First-principles data

At the r²SCAN level, KAgF4 (potassium silver fluoride) (space group I4/mcm, No. 140) shows a first moment of the normalized potassium partial phonon density of states of 140 cm^-1, a first moment of the normalized silver partial phonon density of states of 195 cm^-1 and a first moment of the normalized fluorine partial phonon density of states of 277 cm^-1.

At the r²SCAN level, Ho3GaO6 (holmium gallium oxide) (space group Cmc21, No. 36) shows a first moment of the normalized holmium partial phonon density of states of 144 cm^-1, a first moment of the normalized gallium partial phonon density of states of 254 cm^-1 and a first moment of the normalized oxygen partial phonon density of states of 436 cm^-1.

At the r2SCAN+rVV10 level, HgCdTe2 (mercury cadmium telluride) (space group R3m, No. 160) shows a first moment of the normalized mercury partial phonon density of states of 58 cm^-1, a first moment of the normalized cadmium partial phonon density of states of 94 cm^-1 and a first moment of the normalized tellurium partial phonon density of states of 108 cm^-1.

At the r²SCAN level, La3Gd5O12 (lanthanum gadolinium oxide) (space group I212121, No. 24) shows a first moment of the normalized lanthanum partial phonon density of states of 143 cm^-1, a first moment of the normalized gadolinium partial phonon density of states of 140 cm^-1 and a first moment of the normalized oxygen partial phonon density of states of 361 cm^-1.

At the r²SCAN level, Na5PuO6 (space group C2/m) shows a first moment of the normalized sodium partial phonon density of states of 209 cm^-1, a first moment of the normalized plutonium partial phonon density of states of 174 cm^-1 and a first moment of the normalized oxygen partial phonon density of states of 384 cm^-1.

According to r²SCAN, Ba4Mg(CN2)4F2 (space group P21/c) has a first moment of the normalized barium partial phonon density of states of 98 cm^-1, a first moment of the normalized magnesium partial phonon density of states of 276 cm^-1, a first moment of the normalized carbon partial phonon density of states of 865 cm^-1, a first moment of the normalized nitrogen partial phonon density of states of 535 cm^-1 and a first moment of the normalized fluorine partial phonon density of states of 228 cm^-1.

At the r²SCAN level, GeV4Se4S4 (space group F-43m, No. 216) shows a first moment of the normalized germanium partial phonon density of states of 197 cm^-1, a first moment of the normalized vanadium partial phonon density of states of 224 cm^-1, a first moment of the normalized selenium partial phonon density of states of 156 cm^-1 and a first moment of the normalized sulfur partial phonon density of states of 266 cm^-1.

According to r²SCAN, Sc2Ir intermetallic (space group Fd-3m, No. 227) has a first moment of the normalized scandium partial phonon density of states of 197 cm^-1 and a first moment of the normalized iridium partial phonon density of states of 86 cm^-1.